We ran DFT (r2SCAN) on monoclinic CsRb₂NpF₆ (C2/m) and found that its separation of the two highest valence bands in the VBM spin channel is 0.17 eV.
We ran r2SCAN+U on orthorhombic BaEr₂CoO₅ (Immm) and found that its separation of the two highest valence bands in the VBM spin channel is 0.16 eV.
When monoclinic Ra₂CmF₈ (C2/m) is calculated with DFT (r2SCAN), the separation of the two highest valence bands in the VBM spin channel is 0.09 eV and the depth of the opposite-spin valence-band top below the VBM is 0.33 eV.
When rhombohedral K₄Y₃NpSe₈ (R3̄m) is calculated with r2SCAN+rVV10, the separation of the two highest valence bands in the VBM spin channel is 0.00 eV.
When orthorhombic La₂USe₅ (Pnma) is calculated with r2SCAN+rVV10, the separation of the two highest valence bands in the VBM spin channel is 0.17 eV.
When CaCu3Pt4O12 (Im-3) is calculated with DFT (r2SCAN), the separation of the two highest valence bands in the VBM spin channel is 0.00 eV.
We ran r2SCAN+U on rhombohedral CaNi₂(PO₄)₂ (R3̄) and found that its separation of the two highest valence bands in the VBM spin channel is 0.00 eV.
We ran r2SCAN+U+rVV10 on monoclinic KTl₂WCl₈ (P2/m) and found that its separation of the two highest valence bands in the VBM spin channel is 0.11 eV.